First-principles data

compound  space group  functional  theoretical lowest direct bandgap [eV]
Mn2CoPo3  I-4m2  DFT (r2SCAN)  0.99